crystal	symmetry	functional	highest spin magnetic moment among all atomic sites [μ_B]
NdCN₂F	Cmcm	HSE06	2.820